According to r²SCAN+U, ZnCoF4 [P21/c] has a formation energy per atom of -2.48 eV atom⁻¹.

According to r²SCAN, KBaBi2MnFe3O10 [Pmm2] has a formation energy per atom of -1.79 eV atom⁻¹.

According to r²SCAN, Ruddlesden–Popper Ho₂Ti₂O₅S₂ has an E(VB) − E(VB−1) of 0.00 eV.

According to r²SCAN, Y3Pd4Sn [Pm] has a volume-normalized absorption cross section of a small nanosphere in water (400–700 nm) of 20 μm²/μm³ and a volume-normalized absorption cross section of a small nanosphere in water (700–1350 nm) of 6.1 μm²/μm³.